Calculated properties

Task: estimate the r2SCAN meta-GGA result for BaCoZn3 (Pm-3m) (remark: metallic, and in good metals electrons carry most of the heat).
Answer: K/G 2.14, speed of longitudinal sound waves 3.98 km s⁻¹, vt 2.14 km s⁻¹, average sound velocity 2.39 km s⁻¹, θ_Debye 257 K and κ_min 0.60 W/(m·K)

Task: estimate the r²SCAN+rVV10 result for the barium strontium lanthanum telluride Ba₂Sr₃LaTe₆ (C2/m, no. 12) (remark: metallic, and in good metals electrons carry most of the heat).
Answer: K/G 1.72, speed of longitudinal sound waves 3.61 km s⁻¹, vt 2.06 km s⁻¹, average sound velocity 2.29 km s⁻¹, θ_Debye 203 K and κ_min 0.38 W/(m·K)

Task: estimate the r2SCAN meta-GGA result for the calcium copper antimonide CaCuSb (P6₃/mmc, no. 194).
Answer: K/G 1.48, speed of longitudinal sound waves 4.55 km s⁻¹, vt 2.71 km s⁻¹, average sound velocity 3.00 km s⁻¹, θ_Debye 313 K and κ_min 0.68 W/(m·K)

Task: estimate the r2SCAN meta-GGA result for Mn₄Pd₅Ag intermetallic (Pmmm, no. 47) (remark: metallic, and in good metals electrons carry most of the heat).
Answer: K/G 2.23, speed of longitudinal sound waves 4.86 km s⁻¹, vt 2.58 km s⁻¹, average sound velocity 2.88 km s⁻¹, θ_Debye 348 K and κ_min 0.92 W/(m·K)

Task: estimate the r²SCAN+rVV10 result for K3OCl (Pnma).
Answer: K/G 2.47, speed of longitudinal sound waves 4.21 km s⁻¹, vt 2.16 km s⁻¹, average sound velocity 2.42 km s⁻¹, θ_Debye 243 K and κ_min 0.54 W/(m·K)

Task: estimate the r2SCAN meta-GGA result for the calcium aluminum silicide Ca₄Al₅Si₆ (Cmc2₁, no. 36) (remark: metallic, and in good metals electrons carry most of the heat).
Answer: K/G 1.57, speed of longitudinal sound waves 6.81 km s⁻¹, vt 4.00 km s⁻¹, average sound velocity 4.43 km s⁻¹, θ_Debye 479 K and κ_min 1.1 W/(m·K)

Q: What does r²SCAN+rVV10 give for the strontium bismuth antimonide Sr₂BiSb₂ (Immm, no. 71) (remark: metallic, and in good metals electrons carry most of the heat)?
A: The K/G is 1.98, the speed of longitudinal sound waves is 3.38 km s⁻¹, the vt is 1.86 km s⁻¹, the average sound velocity is 2.07 km s⁻¹, the θ_Debye is 192 K and the κ_min is 0.38 W/(m·K).

Q: What does r²SCAN+rVV10 give for C8H8O14P2Sn4 (P21/c)?
A: The K/G is 1.43, the speed of longitudinal sound waves is 3.53 km s⁻¹, the vt is 2.12 km s⁻¹, the average sound velocity is 2.35 km s⁻¹, the θ_Debye is 304 K and the κ_min is 0.82 W/(m·K).

Q: What does r2SCAN meta-GGA give for SrPt₂Al₃ intermetallic (C2/m, no. 12) (remark: metallic, and in good metals electrons carry most of the heat)?
A: The K/G is 2.36, the speed of longitudinal sound waves is 4.50 km s⁻¹, the vt is 2.34 km s⁻¹, the average sound velocity is 2.62 km s⁻¹, the θ_Debye is 292 K and the κ_min is 0.71 W/(m·K).

Task: estimate the r2SCAN meta-GGA result for indium arsenate (Cmcm, no. 63).
Answer: K/G 1.86, speed of longitudinal sound waves 5.18 km s⁻¹, vt 2.90 km s⁻¹, average sound velocity 3.23 km s⁻¹, θ_Debye 408 K and κ_min 1.1 W/(m·K)

Task: estimate the r2SCAN meta-GGA result for Na₂Nb₄O₇(SeO₃)₄ (P1̄, no. 2).
Answer: K/G 1.66, speed of longitudinal sound waves 5.16 km s⁻¹, vt 2.98 km s⁻¹, average sound velocity 3.31 km s⁻¹, θ_Debye 405 K and κ_min 1.0 W/(m·K)

Q: What does r2SCAN meta-GGA give for Sr₂PtZn₂ intermetallic (C2/m, no. 12) (remark: metallic, and in good metals electrons carry most of the heat)?
A: The K/G is 2.46, the speed of longitudinal sound waves is 3.14 km s⁻¹, the vt is 1.61 km s⁻¹, the average sound velocity is 1.80 km s⁻¹, the θ_Debye is 180 K and the κ_min is 0.40 W/(m·K).

Q: What does r2SCAN meta-GGA give for Ti₄Co₃Pd intermetallic (R3̄m, no. 166) (remark: metallic, and in good metals electrons carry most of the heat)?
A: The K/G is 2.51, the speed of longitudinal sound waves is 5.85 km s⁻¹, the vt is 2.98 km s⁻¹, the average sound velocity is 3.34 km s⁻¹, the θ_Debye is 413 K and the κ_min is 1.1 W/(m·K).

Q: What does r2SCAN meta-GGA give for the dysprosium ruthenium phosphide DyRu₂P₂ (I4/mmm, no. 139) (remark: metallic, and in good metals electrons carry most of the heat)?
A: The K/G is 1.63, the speed of longitudinal sound waves is 5.94 km s⁻¹, the vt is 3.45 km s⁻¹, the average sound velocity is 3.83 km s⁻¹, the θ_Debye is 458 K and the κ_min is 1.2 W/(m·K).

Task: estimate the r²SCAN+U result for MnSbO₄ (Pbcn, no. 60).
Answer: K/G 2.34, speed of longitudinal sound waves 6.65 km s⁻¹, vt 3.47 km s⁻¹, average sound velocity 3.88 km s⁻¹, θ_Debye 517 K and κ_min 1.5 W/(m·K)

Q: What does r2SCAN meta-GGA give for CrNi₁₅Zn₄ intermetallic (P4/mmm, no. 123) (remark: metallic, and in good metals electrons carry most of the heat)?
A: The K/G is 2.23, the speed of longitudinal sound waves is 5.86 km s⁻¹, the vt is 3.10 km s⁻¹, the average sound velocity is 3.47 km s⁻¹, the θ_Debye is 465 K and the κ_min is 1.4 W/(m·K).